{"compound": "WSnS2Se2", "space_group": "P3m1, #156", "method": "rev-vdW-DF2", "unit cell volume [Å³]": 129.1, "number of atoms in the cell": 6}
{"compound": "Mg2CeSi2", "space_group": "P4/mmm, #123", "method": "SOGGA", "unit cell volume (5 atoms) [Å³]": 99.45}
{"compound": "NiGe2", "space_group": "Cmce, #64", "method": "DFT (PBEsol)", "unit-cell volume [Å³]": 352.7, "number of formula units Z": 8}
{"compound": "cubic K2SnCl6", "method": "r²SCAN+rVV10", "conventional cell volume (Z = 4) [Å³]": 965.2}
{"compound": "Ni3Sn", "space_group": "P63/mmc, #194", "method": "DFT (PBEsol)", "volume of the conventional unit cell (Z = 2) [Å³]": 99.44, "volume per atom [Å³]": 12.43}
{"compound": "rhombohedral BaTiO3", "space_group": "R3m", "method": "r2SCAN meta-GGA", "volume of the conventional unit cell (hexagonal axes) [Å³]": 197.1, "number of formula units Z": 3}
{"compound": "PrNi2Ge2", "space_group": "I4/mmm", "method": "r2SCAN meta-GGA", "conventional cell volume [Å³]": 168.8, "number of atoms in the cell": 10, "volume per atom [Å³]": 16.88}
{"compound": "YBO3", "space_group": "R-3c, #167", "method": "r²SCAN+rVV10", "conventional cell volume (hexagonal axes) [Å³]": 353.4, "number of formula units Z": 6}